Bi2EuO4Cl (space group P4/mmm) by r²SCAN shifted to the HSE06 gap → calculated absorption edge offset above E_g 0.91 eV, optical absorption edge at 10 μm⁻¹ (direct transitions only) 3.51 eV, direct absorption coefficient at 589 nm 0.00 per μm, ideal solar cell efficiency for a 0.5 μm thick absorber with direct absorption only 4.6 %
Yb2Cu3Zn8Al6 (space group R-3m) by r²SCAN → atomic volume 15.5 Å3/atom
zinc telluride (ZnTe), Ta diffusing interstitially, zinc-blende, q = +1, unpaired electrons: 2 by RPA+ on r²SCAN's orbitals (remark: The search reached its limit of time before it had tried every likely hop, so a lower path is likelier than usual; this method missed its lab check) → ΔE_m for three-dimensional migration 1.26 eV
Ni3TiSi2 (space group C2/m) by GGA-PBEsol → ΔH_f -0.68 eV per atom
gamma-barium pentafluoroaluminate (space group P21) by r²SCAN (remark: signs depend on the cell's orientation) → ionic contribution to the Pockels coefficient r12 1.72 pm/V, ionic contribution to the Pockels coefficient r61 1.29 pm/V, ionic contribution to the Pockels coefficient r32 -0.76 pm/V, ionic contribution to the Pockels coefficient r22 0.02 pm/V, ionic contribution to the Pockels coefficient r43 0.25 pm/V, ionic contribution to the Pockels coefficient r63 0.09 pm/V
C18H20 (space group P21/c) by r²SCAN+rVV10 → valence-band hole effective mass at an angle of 16° to c 6.8 m₀, hole eff. mass (b direction) 9.0 m₀, m_h at 16° to the (100) plane normal 20 m₀
BiAsO3 (space group P41), temperature: 300 by Boltzmann equation in PET-MAD, on a structure that the potential relaxed and DFT didn't → direction-averaged lattice thermal conductivity at 300 K from the phonon BTE with a machine-learning interatomic potential 1.15 W m⁻¹ K⁻¹, lattice thermal conductivity (LTC) along the highest-LTC direction, MLFF-based BTE, 300 K 1.17 W m⁻¹ K⁻¹, LTC in the most thermally resistive direction at 300 K from the phonon Boltzmann equation with MLIP force constants 1.12 W m⁻¹ K⁻¹, ratio of κ_L along the most conductive direction to that along the least conductive at 300 K (Boltzmann transport, ML interatomic potential) 1.04, average isotopically pure lattice thermal conductivity at 300 K (BTE, machine-learning potential) 1.15 W m⁻¹ K⁻¹, mean relative phonon linewidth at 300 K (BTE, machine-learning potential) 5.02 %
BiAuPd6 (space group P4/mmm) by r²SCAN → EFG asymmetry parameter η at the Bi site 0.00